Simulation summary

Compound & Space group & Functional & Result \\
\hline
trigonal TiP$_{2}$O$_{6}$F$_{2}$ & P$\bar{3}$m1, #164 & the Bethe-Salpeter equation (on r2SCAN's bands) & total oscillator strength of the first bright excitonic transition 0.44 per nm³; exciton singlet–triplet splitting 33.3 meV; first bright exciton's oscillator strength in its most strongly absorbed polarisation 0.7 per nm³; BSE binding energy of the lowest singlet exciton 1.341 eV; splitting between the lowest singlet and the lowest bright exciton 556 meV \\
orthorhombic RbNbWO$_{6}$ & Imma, #74 & the Bethe-Salpeter equation (on r2SCAN's bands) & total oscillator strength of the first bright excitonic transition 0.63 per nm³; exciton singlet–triplet splitting 105.3 meV; first bright exciton's oscillator strength in its most strongly absorbed polarisation 1.9 per nm³; BSE binding energy of the lowest singlet exciton 0.724 eV; splitting between the lowest singlet and the lowest bright exciton 297 meV; energy spacing from the lowest singlet exciton (S$_{1}$) to the first nondark one 206 meV \\
cubic KMgCl$_{3}$ (potassium magnesium chloride) & Pm$\bar{3}$m, #221 & the Bethe-Salpeter equation (on r2SCAN's bands) & total oscillator strength of the first bright excitonic transition 5.95 per nm³; exciton singlet–triplet splitting 223.0 meV; first bright exciton's oscillator strength in its most strongly absorbed polarisation 6.0 per nm³; BSE binding energy of the lowest singlet exciton 0.832 eV; splitting between the lowest singlet and the lowest bright exciton 0.000 meV \\
rhombohedral K$_{2}$Cd$_{3}$Br$_{8}$ & R$\bar{3}$m, #166 & the Bethe-Salpeter equation (on r2SCAN's bands) & total oscillator strength of the first bright excitonic transition 2.05 per nm³; exciton singlet–triplet splitting 164.3 meV; first bright exciton's oscillator strength in its most strongly absorbed polarisation 3.1 per nm³; BSE binding energy of the lowest singlet exciton 0.726 eV; splitting between the lowest singlet and the lowest bright exciton 231 meV; energy spacing from the lowest singlet exciton (S$_{1}$) to the first nondark one 231 meV \\
rhombohedral YI$_{3}$ (yttrium iodide) & R$\bar{3}$, #148 & the Bethe-Salpeter equation (on r2SCAN's bands) & total oscillator strength of the first bright excitonic transition 1.17 per nm³; exciton singlet–triplet splitting 49.3 meV; BSE binding energy of the lowest singlet exciton 0.704 eV; splitting between the lowest singlet and the lowest bright exciton 230 meV \\
huanzalaite (magnesium tungstate) & - & the Bethe-Salpeter equation (on r2SCAN's bands) & total oscillator strength of the first bright excitonic transition 1.34 per nm³; exciton singlet–triplet splitting 280.8 meV; first bright exciton's oscillator strength in its most strongly absorbed polarisation 4.0 per nm³; BSE binding energy of the lowest singlet exciton 1.190 eV; splitting between the lowest singlet and the lowest bright exciton 136 meV; energy spacing from the lowest singlet exciton (S$_{1}$) to the first nondark one 136 meV \\
triclinic RbSb$_{2}$(PO$_{4}$)(SO$_{4}$)$_{2}$ & P$\bar{1}$, #2 & the Bethe-Salpeter equation (on r2SCAN's bands) & total oscillator strength of the first bright excitonic transition 2.26 per nm³; exciton singlet–triplet splitting 743.7 meV; first bright exciton's oscillator strength in its most strongly absorbed polarisation 6.8 per nm³; BSE binding energy of the lowest singlet exciton 1.044 eV; splitting between the lowest singlet and the lowest bright exciton 15 meV; energy spacing from the lowest singlet exciton (S$_{1}$) to the first nondark one 15 meV \\
rhombohedral Li$_{2}$ZnTi$_{3}$O$_{8}$ & R3m, #160 & the Bethe-Salpeter equation (on r2SCAN's bands) & total oscillator strength of the first bright excitonic transition 0.45 per nm³; exciton singlet–triplet splitting 39.3 meV; first bright exciton's oscillator strength in its most strongly absorbed polarisation 0.7 per nm³; BSE binding energy of the lowest singlet exciton 0.688 eV; splitting between the lowest singlet and the lowest bright exciton 29 meV \\